Q: What does r2SCAN give for LaPd5 deposited on O-terminated diamond(110)?
A: The interfacial energy is 1.22 J/m2.

Task: estimate the r2SCAN result for Hf2ZrAu4Sn4 (space group I-42m).
Answer: me* (DOS) 1.4 m0, effective density of states for electrons at T = 300 K 4e+19 cm⁻³, energy distance from the lowest conduction band to the next 0.00 eV, hole eff. mass 0.45 m0, density-of-states mass md* for holes 1.3 m0 and effective valence band density of states (300 K) 3.9e+19 cm⁻³